Mg3Zn2O5 (R-3m); GAM; harmonic mean of the directional hole effective masses: 1.211 m₀
LiTlSnBr4 (P21/m); r2SCAN+rVV10; shortest Li–Br bond length: 2.43 Å; shortest Sn–Br bond length: 2.82 Å; shortest Tl–Br bond length: 3.16 Å
Cl8 In2 Mg3 (No. 12); HSE06; calculated direct gap E<sub>g</sub>^dir: 4.56 eV; calculated energy gap including spin-orbit interaction: 4.33 eV
Ag2 Cr1 Te4 (No. 74); r2SCAN+rVV10; modulus of the Cr atomic spin moment with SO coupling: 3.01 μ_B
Sc2AgGa (P4/mmm), neutral Ag-on-Sc antisite, 32-atom cell, from the pure elements; PET-MAD-S 1.6 (machine-learned potential); formation energy E<sub>f</sub>: 0.43 eV
ordered BaSe<sub>0.75</sub>S<sub>0.25</sub> (No. 65); r2SCAN+rVV10; K/μ: 1.73; longitudinal sound velocity v<sub>L</sub>: 3.93 km s⁻¹; v<sub>t</sub>: 2.24 km s⁻¹; mean sound speed: 2.49 km s⁻¹; Debye temperature θ<sub>D</sub>: 226 K; κ<sub>min</sub>: 0.44 W/(m K)
GdYV2O8 (I-4m2); r²SCAN; T<sub>C</sub>: 0.088 K; mean-field estimate of the ordering temperature: 0.17 K; Curie-Weiss temperature θ<sub>CW</sub>: 0.17 K
Ag2 S2 Se2 Sn1 Sr1 (No. 5); r2SCAN+rVV10 shifted to the HSE06 gap; calculated onset energy in excess of the band gap E<sub>g</sub>: 1.24 eV; direct absorption onset at α = 10 μm⁻¹: 2.71 eV; direct contribution to the absorption coefficient at 589 nm: 1.0 per μm; ideal solar conversion efficiency of a 0.5 micron thick PV cell without phonon-assisted absorption: 7.8 %
Ga1 Li1 Si1 (No. 194); PET-MAD-S 1.6 (machine-learned potential) (remark: without LO-TO splitting); highest phonon wavenumber at q = 0 (without LO–TO splitting): 415 cm^-1
Al<sub>0.9</sub>Mg<sub>0.1</sub>O<sub>0.88</sub>N<sub>0.38</sub>/GaN insulator-semiconductor interface; r2SCAN with hybrid band edges (remark: a learned potential made the glass); valence-band offset (GaN minus Al<sub>0.9</sub>Mg<sub>0.1</sub>O<sub>0.88</sub>N<sub>0.38</sub>): 0.302 eV
Sr4SbAsO (I4mm), Ni on Sr's site, site 4b at 0 0.5 0.16; r2SCAN+rVV10 with HSE06 band edges; transition level ε(0/1-) measured from the VBM: 0.50 eV; transition level ε(0/1-) measured down from the CBM: 1.24 eV; transition level ε(1-/2-) measured from the VBM: 1.31 eV; transition level ε(1-/2-) measured down from the CBM: 0.43 eV
Al1 Cu1 S1 Te1 (No. 9), holmium atom occupying a copper lattice site; r2SCAN with HSE06 band edges; number of unpaired electrons outside 4f shells in charge state +2: 0.00; number of unpaired electrons outside 4f shells in charge state +1: 1; number of unpaired electrons outside 4f shells in charge state 0: 0.00; number of unpaired electrons outside 4f shells in charge state -2: 0.00
Ca2 S9 Sc6 (No. 162); r2SCAN+rVV10; bulk modulus B<sub>0</sub>: 80 GPa
N6 Ta1 Y3 Zr2 (No. 12); r²SCAN; unscreened plasma frequency: 5.55 eV; √⟨v_F²⟩: 7.43 ×10⁵ m/s; electrical resistivity times electron MFP: 12.3 ×10⁻¹⁶ Ω m²; ω<sub>p</sub>,min: 5.33 eV; largest principal plasma frequency: 5.73 eV; product of bulk resistivity and mean free path (ρ<sub>0λ</sub>) along the optimal axis: 11.7 ×10⁻¹⁶ Ω m²
Al1 Au6 Ba1 (No. 166); r²SCAN; abs(C<sub>Q</sub>) for Al: 18.4 MHz; frequency of the uppermost Al NQR line: 5.53 MHz
Au1 La6 Pt5 (No. 12); r²SCAN; unscreened plasma frequency: 4.40 eV; √⟨v_F²⟩: 6.28 ×10⁵ m/s; electrical resistivity times electron MFP: 16.9 ×10⁻¹⁶ Ω m²; ω<sub>p</sub>,min: 4.31 eV; largest principal plasma frequency: 4.47 eV; product of bulk resistivity and mean free path (ρ<sub>0λ</sub>) along the optimal axis: 16.6 ×10⁻¹⁶ Ω m²
Mo1 Nb2 Ti1 (No. 216); r²SCAN; theoretical density: 8.086 g/cc; mean nearest-neighbor separation: 2.801 Å; cell length a: 6.469 Å; avg. NN distance at the Ti site (8 neighbors): 2.801 Å
Eu2 O7 Ta1 Y1 (No. 63); r²SCAN; shortest Ta–O bond length: 1.98 Å; shortest Eu–O bond length: 2.23 Å; shortest Y–O bond length: 2.31 Å
CHN<sub>5</sub>O<sub>3</sub> (No. 9), uniaxially strained by -1.6% along [001]; HSE06+D3; calculated E<sub>g</sub>: 4.84 eV
CsRbLi2Se2 (P4mm); PBEsol; ε<sub>s</sub>: 8.9
FeNi<sub>3</sub> on top of Ge(001); r2SCAN with HSE06 band edges (remark: this method failed its lab check); electron Schottky barrier: 0.54 eV; hole Schottky barrier: 0.11 eV
Ag1 Al2 Ba2 (No. 15); r²SCAN; average QTAIM atomic volume of Ba: 32.0 Å^3; average QTAIM atomic volume of Ag: 35.8 Å^3; average QTAIM atomic volume of Al: 28.7 Å^3
Ga2 Sc3 Zn4 (No. 12); r²SCAN; E<sub>form</sub>: -0.53 eV atom⁻¹
Ga2 Ge1 Se6 (No. 15); r2SCAN+rVV10; Se 4p PDOS per atom integrated over occupied states: 4.3; centroid of the occupied Se 4p PDOS (E<sub>VBM</sub> = 0): -2.42 eV